1. cesium tantalum technetium oxide (Cs2Ta3TcO12) (space group R3m, #160): BEEF-vdW cell volume V (hexagonal axes) 893.7 Å³, number of atoms in the cell 54, volume per atom 16.55 Å³
2. IrAl2 intermetallic (space group Fm-3m, #225): LDA cell volume V 196.0 Å³, number of atoms in the cell 12
3. In2Al5Sb6As (space group R3m): PBEsol cell volume V (hexagonal axes, Z = 3) 1254 Å³
4. bismuth rhenium oxide (Bi4Re2O13) (space group Pc, #7): r2SCAN+rVV10 cell volume V 619.8 Å³, number of atoms in the cell 38
5. Mo3Pd intermetallic (space group Pm-3n, #223): PBEsol cell volume V 120.7 Å³, number of atoms in the cell 8
6. aluminum monoselenide (space group R-3m, #166): LDA cell volume V (hexagonal axes, 12 atoms) 287.4 Å³, volume per atom 23.95 Å³
7. SrLaNS (space group R3m, #160): LDA cell volume V (hexagonal axes) 255.2 Å³, number of atoms in the cell 12, volume per atom 21.27 Å³
8. Na3SiS3F (space group R3m, #160): r²SCAN cell volume V (hexagonal axes) 480.0 Å³, number of formula units Z 3